At the DFT (r2SCAN) level, B1 silver(I) chloride shows a cell volume (8 atoms) of 170.1 Å³.
At the rev-vdW-DF2 level, Sn2FeNbO6 (Pmm2) shows a conventional cell volume (Z = 1) of 137.9 Å³.